First-principles data

HSE06 gives CuTiNbO5 (P21) a volume of the conventional unit cell of 221.0 Å³ and a number of atoms in the cell of 16. PBEsol predicts that SnTiO2Se (Pmm2) has a volume of the conventional unit cell of 86.13 Å³ and a number of atoms in the cell of 5. GFN1-xTB (tight binding) gives zinc-blende GaP (F-43m) a volume of the conventional unit cell (Z = 4) of 180.2 Å³ and a volume per atom of 22.53 Å³. PET-MAD-S 1.6 (machine-learned potential) predicts that Al4PAs3 (P-4m2, No. 115) has a volume of the conventional unit cell of 178.5 Å³ and a number of formula units Z of 1.